r2SCAN with HSE06 band edges run on Ge4Lu6O17 (P2/c), interstitial Lu, in the growth limit that most favours this defect (remark: further charges may be stable) finished: defect formation energy E^f for a mid-gap Fermi level = 2.81 eV
PET-MAD-S 1.6 (machine-learned potential) run on CaY2Te3 (Immm), (010) surface, 6.1 Å film finished: surface energy per unit area = 0.32 J/m²
r2SCAN run on AuFrGa (Cmce) finished: lightness in the CIE L*a*b* color space = 73, color coordinate a* = -4, b* coordinate in CIELAB colour space = 4, CIE 1976 a,b chroma = 5
r2SCAN+rVV10 with HSE06 band edges run on monoclinic HfO2(111) on LaSeF(10-10) finished: VBO (HfO2 relative to LaSeF) = -2.29 eV, CBO (HfO2 relative to LaSeF) = 0.927 eV
r2SCAN+rVV10 run on Ag(110)/ZnAl2S4(110) finished: minimum interfacial distance = 2.44 Å, interface dipole Δ = -0.545 eV
optB86b-vdW run on Au2PdTe6 (P-31m), (0001) face finished: surface energy per unit area = 0.46 J/m²
revTPSS run on wurtzite-derived N2SiZn finished: computed direct gap Eg^dir = 3.46 eV
r2SCAN run on YZr2N3 (I4/mmm) finished: absorptive part of the interband relative permittivity at 0.5 eV = 65, absorptive part of the interband relative permittivity at 0.75 eV = 15, absorptive part of the interband relative permittivity at 1 eV = 6.4, absorptive part of the interband relative permittivity at 1.25 eV = 2.5, absorptive part of the interband relative permittivity at 1.5 eV = 3.0, absorptive part of the interband relative permittivity at 2 eV = 1.1
PBEsol run on Y2S3 (Fddd), on the lattice of Sc2S3 finished: lowest zone-center optical phonon frequency (negative if imaginary) = 47.60 cm^-1
r2SCAN run on Hf2Ru3Sc (P4/mmm) finished: shear modulus = 95.9 GPa, elastic modulus = 246 GPa, Poisson's ratio ν = 0.28, volumetric mass density = 11.7 g/cm³, bulk modulus of elasticity = 190 GPa, universal anisotropy = 0.39
PBE0 run on HfZrO4 (Pc), Ga on Hf's site next to Ta on Hf's site, an ordered alloy finished: (+/0) CTL above the VBM = 1.10 eV, (0/-) CTL above the VBM = 5.32 eV, (-/2-) CTL above the VBM = 5.51 eV
PET-OMAD-S (machine-learned potential) run on AlAs3In2 (C222_1) finished: formation enthalpy = -0.27 eV atom⁻¹
HSE06 + spin-orbit coupling run on double perovskite Ca2O6SbSc, electrons as charge carriers finished: peak thermoelectric power factor per relaxation time at room temperature = 8.9 ×10¹⁰ W/(m K² s), peak thermoelectric power factor per relaxation time at 600 K = 28 ×10¹⁰ W/(m K² s), peak thermoelectric power factor per relaxation time at 900 K = 50 ×10¹⁰ W/(m K² s)
r2SCAN+rVV10 run on Bi2Sn2Te5 (P-3m1) finished: elastic stiffness constant C11 = 75.6 GPa, elastic stiffness constant C12 = 18.5 GPa, elastic stiffness constant C13 = 22.6 GPa, elastic stiffness constant C33 = 41.2 GPa, elastic stiffness constant C44 = 27.9 GPa, elastic stiffness constant C14 = -13.9 GPa
r2SCAN run on HgNaSbTe4 (I-4) finished: computed band gap = 1.03 eV
r2SCAN run on vergasovaite (Cu3MoO9S) finished: mean atomic volume = 12.1 Å³ per atom
r2SCAN run on Mg2NiSc (Cmcm) finished: mean atomic volume = 19.0 Å³ per atom
r2SCAN+rVV10 shifted to the HSE06 gap run on Cl6Rb2RhTl (Fm-3m) finished: static index of refraction (electronic only) = 2.19, electronic contribution to the dielectric constant = 4.80, n(589 nm) = 2.56, direct absorption onset at α = 1 μm⁻¹ = 2.45 eV, computed absorption threshold measured from the band-gap energy = 0.01 eV, direct absorption onset at α = 10 μm⁻¹ = 2.52 eV
HSE06 + spin-orbit coupling run on interface of In0.6875Al0.3125As with In0.4375Al0.4375Ga0.125As on InP(001) finished: CBO (In0.4375Al0.4375Ga0.125As relative to In0.6875Al0.3125As) = 0.183 eV, VBO (In0.6875Al0.3125As relative to In0.4375Al0.4375Ga0.125As) = 0.106 eV, computed band gap of In0.6875Al0.3125As = 1.003 eV, computed band gap of In0.4375Al0.4375Ga0.125As = 1.293 eV
r2SCAN+U run on Al2V2O7 (C2/c) finished: rms atomic displacement of aluminum per Cartesian direction at 0 K = 0.045 Å, rms atomic displacement of vanadium per Cartesian direction at 0 K = 0.040 Å, rms atomic displacement of oxygen per Cartesian direction at 0 K = 0.059 Å
r2SCAN run on Al4C4Si (P6_3mc), Si 2p XPS peak, reference: silicon, in space group 227 finished: binding energy relative to the valence band maximum = 99.86 eV, XPS binding energy shift = 1.07 eV, initial-state CLS = 0.40 eV, BE shift due to core-hole screening = 0.67 eV
r2SCAN run on Ru2VZr (Fm-3m) finished: reflectance (λ = 450 nm) = 61 %, reflectance (λ = 550 nm) = 60 %, reflectance (λ = 633 nm) = 59 %, reflectance (λ = 650 nm) = 59 %
r2SCAN+rVV10 run on Ag(110)/single-layer SnS2 junction finished: work of separation without relaxation = 0.979 J/m², monolayer–substrate separation = 2.22 Å, work function Φ of the contact = 4.15 eV, vacuum level shift on adding the 2D layer = 0.918 eV
r2SCAN+U run on Ba2CoTeO6 (Fm-3m), at 300 K finished: lattice component of thermal conductivity (κl) = 5.9 W m-1 K-1, monoisotopic lattice thermal conductivity = 6.0 W m-1 K-1, lattice thermal conductivity including grain-boundary scattering (100 nm grains) = 4.3 W m-1 K-1, thermal diffusivity due to phonons = 2.4 mm²/s, ρc_v = 2.50 MJ/(m³ K), heat-capacity-weighted anharmonic phonon linewidth as a percentage of frequency = 1.7